Calculated properties

ScMgPd2 [Fm-3m] | DFT (r2SCAN) | 3d orbital population per Sc atom (occupied states) 1.8 | scandium 3d band centre (filled states only, Fermi level at zero) -2.59 eV | 4d orbital population per Pd atom (occupied states) 9.4 | palladium 4d band centre (filled states only, Fermi level at zero) -3.49 eV
Fm-3m HfO2(111) on Fdd2 Ba3P4(100) | r2SCAN+rVV10 with HSE06 band edges | VBO (HfO2 − Ba3P4) -4.00 eV | CBO (HfO2 − Ba3P4) 0.36 eV